{"compound": "CaI2/CdI2 vdW heterojunction", "method": "HSE06 with r2SCAN's spin-orbit shift", "computed energy gap of CdI2 [eV]": 3.12, "computed energy gap of CaI2 [eV]": 4.65}
{"compound": "Rb2NaMoCl6", "space_group": "Fm-3m", "method": "r2SCAN+U+rVV10", "distance between the nearest molybdenum and chlorine atoms [Å]": 2.46, "distance between the nearest sodium and chlorine atoms [Å]": 2.66, "distance between the nearest rubidium and chlorine atoms [Å]": 3.62}